First-principles data

* tetragonal La₅Ir₂AgIn₂ (#127): DFT-r2SCAN E_hull 66 meV atom⁻¹, cohesive energy Ec 4.77 eV/atom, N(EF) 0.57 per eV per atom, bare electronic specific heat coefficient γ 13.3 mJ/(mol K²), mass density 8.17 g/cm³, E_form (SOC) -0.602 eV/atom
* orthorhombic LaIrAs₂ (#63): DFT-r2SCAN E_hull 80 meV atom⁻¹, cohesive energy Ec 5.25 eV/atom, N(EF) 0.30 per eV per atom, bare electronic specific heat coefficient γ 2.84 mJ/(mol K²), mass density 9.53 g/cm³, E_form (SOC) -1.040 eV/atom
* tetragonal Fe₃Rh₂Pd (#123): DFT-r2SCAN E_hull 54 meV atom⁻¹, cohesive energy Ec 4.99 eV/atom, N(EF) 0.65 per eV per atom, bare electronic specific heat coefficient γ 9.24 mJ/(mol K²), mass density 9.75 g/cm³
* LaPdGa3 (Cmcm): DFT-r2SCAN E_hull 0.0 meV atom⁻¹, cohesive energy Ec 4.13 eV/atom, N(EF) 0.42 per eV per atom, bare electronic specific heat coefficient γ 4.90 mJ/(mol K²), mass density 7.65 g/cm³
* monoclinic Fe₃PtP₄ (#6): DFT-r2SCAN E_hull 162 meV atom⁻¹, cohesive energy Ec 4.52 eV/atom, N(EF) 0.16 per eV per atom, bare electronic specific heat coefficient γ 2.96 mJ/(mol K²), mass density 8.30 g/cm³, E_form (SOC) -0.366 eV/atom
* AcAg2 (P6/mmm): DFT-r2SCAN E_hull 0.0 meV atom⁻¹, cohesive energy Ec 3.41 eV/atom, N(EF) 0.54 per eV per atom, bare electronic specific heat coefficient γ 3.81 mJ/(mol K²), mass density 9.03 g/cm³, E_form (SOC) -0.321 eV/atom
* orthorhombic Ti₁₂Al₃Sb (#47): DFT-r2SCAN E_hull 49 meV atom⁻¹, cohesive energy Ec 4.63 eV/atom, N(EF) 0.95 per eV per atom, bare electronic specific heat coefficient γ 35.7 mJ/(mol K²), mass density 4.65 g/cm³, E_form (SOC) -0.283 eV/atom
* Pt7Cu4 (P1): DFT-r2SCAN E_hull 50 meV atom⁻¹, cohesive energy Ec 5.14 eV/atom, N(EF) 1.00 per eV per atom, bare electronic specific heat coefficient γ 25.9 mJ/(mol K²), mass density 17.36 g/cm³, E_form (SOC) -0.105 eV/atom
* Ta2MnRh (P4/mmm): DFT-r2SCAN E_hull 129 meV atom⁻¹, cohesive energy Ec 6.37 eV/atom, N(EF) 0.64 per eV per atom, bare electronic specific heat coefficient γ 6.00 mJ/(mol K²), mass density 13.68 g/cm³, E_form (SOC) -0.229 eV/atom
* trigonal MgSn₄As₅ (#156): r²SCAN+rVV10 E_hull 105 meV atom⁻¹, cohesive energy Ec 3.21 eV/atom, N(EF) 0.12 per eV per atom, bare electronic specific heat coefficient γ 2.7 mJ/(mol K²), mass density 4.73 g/cm³, E_form (SOC) -0.109 eV/atom
* CsCl-type LuHg: DFT-r2SCAN E_hull 0.0 meV atom⁻¹, cohesive energy Ec 2.91 eV/atom, N(EF) 0.52 per eV per atom, bare electronic specific heat coefficient γ 2.46 mJ/(mol K²), mass density 13.17 g/cm³, E_form (SOC) -0.585 eV/atom
* La2IrPtC (P4/mmm): DFT-r2SCAN E_hull 75 meV atom⁻¹, cohesive energy Ec 6.43 eV/atom, N(EF) 0.39 per eV per atom, bare electronic specific heat coefficient γ 4.65 mJ/(mol K²), mass density 10.37 g/cm³, E_form (SOC) -0.748 eV/atom
* orthorhombic NiPt₅Ga₂ (#55): DFT-r2SCAN E_hull 12 meV atom⁻¹, cohesive energy Ec 5.30 eV/atom, N(EF) 0.45 per eV per atom, bare electronic specific heat coefficient γ 8.48 mJ/(mol K²), mass density 16.92 g/cm³, E_form (SOC) -0.436 eV/atom
* monoclinic La₂Ag₃Al (#8): DFT-r2SCAN E_hull 16 meV atom⁻¹, cohesive energy Ec 3.70 eV/atom, N(EF) 0.64 per eV per atom, bare electronic specific heat coefficient γ 9.00 mJ/(mol K²), mass density 7.18 g/cm³
* monoclinic Y₂GeSi (#11): DFT-r2SCAN E_hull 7 meV atom⁻¹, cohesive energy Ec 5.13 eV/atom, N(EF) 0.46 per eV per atom, bare electronic specific heat coefficient γ 4.32 mJ/(mol K²), mass density 5.20 g/cm³
* orthorhombic SrLa₃Ga₂ (#26): DFT-r2SCAN E_hull 40 meV atom⁻¹, cohesive energy Ec 3.66 eV/atom, N(EF) 0.59 per eV per atom, bare electronic specific heat coefficient γ 8.40 mJ/(mol K²), mass density 5.54 g/cm³